{"compound": "cubic spinel MgV2O4", "method": "DFT-r2SCAN", "conventional cell volume [Å³]": 591.9, "number of atoms in the cell": 56, "volume per atom [Å³]": 10.57}
{"compound": "hexagonal CrWN2", "space_group": "P-6m2", "method": "PET-OMat-S (machine-learned potential)", "conventional cell volume [Å³]": 38.27, "number of formula units Z": 1, "volume per atom [Å³]": 9.568}
{"compound": "orthorhombic ZrNi3", "space_group": "Pmmn", "method": "DFT-PBE", "conventional cell volume (8 atoms) [Å³]": 106.5}
{"compound": "BaSi6", "space_group": "Cmcm", "method": "r2SCAN+rVV10", "conventional cell volume (28 atoms) [Å³]": 556.9}
{"compound": "orthorhombic CsSrBi", "space_group": "Pnma", "method": "r2SCAN+rVV10", "conventional cell volume (12 atoms) [Å³]": 543.1}
{"compound": "monoclinic B8P3As4Sb", "space_group": "Pm", "method": "DFT-HSE06", "conventional cell volume [Å³]": 212.8, "number of formula units Z": 1}
{"compound": "monoclinic La2AgGa3", "space_group": "Cm", "method": "DFT-r2SCAN", "conventional cell volume (Z = 2) [Å³]": 279.2}
{"compound": "rhombohedral BaCaPdGa", "space_group": "R3m", "method": "r2SCAN+SOC", "conventional cell volume (hexagonal axes, 12 atoms) [Å³]": 400.0, "volume per atom [Å³]": 33.33}
{"compound": "hexagonal ZrTe2", "space_group": "P63mc", "method": "rVV10", "conventional cell volume [Å³]": 191.5, "number of atoms in the cell": 6, "volume per atom [Å³]": 31.91}
{"compound": "alpha-SrSiO3", "space_group": "C2/c", "method": "DFT-HSE06", "conventional cell volume (Z = 12) [Å³]": 898.2}
{"compound": "orthorhombic La3Si2N3O4", "space_group": "Immm", "method": "DFT-PBE", "conventional cell volume (Z = 2) [Å³]": 290.1}
{"compound": "orthorhombic Sr2PbTi4SnO12", "space_group": "Imm2", "method": "DFT-r2SCAN", "conventional cell volume (Z = 2) [Å³]": 528.0}
{"compound": "hexagonal Cs2Zn3N2S", "space_group": "P6/mmm", "method": "MACE-MPA-0+D3(BJ) (machine-learned potential)", "conventional cell volume [Å³]": 225.5, "number of formula units Z": 1}
{"compound": "tetragonal CeMgGeH", "space_group": "P4/nmm", "method": "DFT-r2SCAN", "conventional cell volume [Å³]": 147.0, "number of atoms in the cell": 8, "volume per atom [Å³]": 18.37}
{"compound": "triclinic AgAu3Zn", "space_group": "P-1", "method": "DFT-r2SCAN", "conventional cell volume (Z = 2) [Å³]": 167.3}
{"compound": "tetragonal Al4Nb7Mo", "space_group": "I4/mmm", "method": "DFT-PBEsol", "conventional cell volume (Z = 2) [Å³]": 399.1, "volume per atom [Å³]": 16.63}
{"compound": "Al3GaS2Se4", "space_group": "P1", "method": "DFT-r2SCAN", "conventional cell volume [Å³]": 243.0, "number of formula units Z": 1}
{"compound": "rock-salt CrN", "space_group": "Fm-3m", "method": "DFT-PBEsol", "remark": "not the ground state", "conventional cell volume (8 atoms) [Å³]": 66.71}
{"compound": "orthorhombic Sc6LiCd2Ga3", "space_group": "Immm", "method": "DFT-PBEsol", "conventional cell volume [Å³]": 462.9, "number of atoms in the cell": 24}
{"compound": "rhombohedral LaSbO3", "space_group": "R3m", "method": "PET-OMAD-S (machine-learned potential)", "conventional cell volume (hexagonal axes) [Å³]": 316.7, "number of formula units Z": 3}
{"compound": "monoclinic Nb3W2Mo", "space_group": "P2/m", "method": "r2SCAN+SOC", "conventional cell volume [Å³]": 100.6, "number of formula units Z": 1}
{"compound": "monoclinic Sr2UCu2S5", "space_group": "C2/m", "method": "DFT-r2SCAN", "conventional cell volume (Z = 2) [Å³]": 435.5}
{"compound": "half-Heusler TiCoAs", "method": "OFR2", "conventional cell volume [Å³]": 170.9, "number of atoms in the cell": 12}
{"compound": "AgCuCdSiSe4", "space_group": "I-4", "method": "DFT-r2SCAN", "conventional cell volume (16 atoms) [Å³]": 382.6, "volume per atom [Å³]": 23.91}
{"compound": "monoclinic TiNbSe2Te2", "space_group": "Pm", "method": "MACE-MPA-0 (machine-learned potential)", "conventional cell volume (6 atoms) [Å³]": 163.5}
{"compound": "monoclinic Ga3AlO6", "space_group": "Cm", "method": "SevenNet-0 (machine-learned potential)", "conventional cell volume [Å³]": 213.4, "number of formula units Z": 2}
{"compound": "orthorhombic Y6Bi2SbO6", "space_group": "Fmmm", "method": "DFT-r2SCAN", "conventional cell volume (Z = 4) [Å³]": 1200}
{"compound": "monoclinic NiNb2Se6", "space_group": "C2/m", "method": "rVV10", "conventional cell volume [Å³]": 404.6, "number of atoms in the cell": 18}
{"compound": "Li2RaGeSe4", "space_group": "I-42m", "method": "DFT-HSE06", "conventional cell volume [Å³]": 427.9, "number of atoms in the cell": 16}
{"compound": "Pd6Zn2P", "space_group": "P-62m", "method": "DFT-r2SCAN", "conventional cell volume [Å³]": 130.1, "number of atoms in the cell": 9, "volume per atom [Å³]": 14.46}
{"compound": "monoclinic Ga2Al4As3Sb3", "space_group": "Cm", "method": "BLYP", "conventional cell volume [Å³]": 675.9, "number of formula units Z": 2}
{"compound": "trigonal Mn2Fe3Ga", "space_group": "P-3m1", "method": "DFT-r2SCAN", "conventional cell volume (Z = 1) [Å³]": 73.14}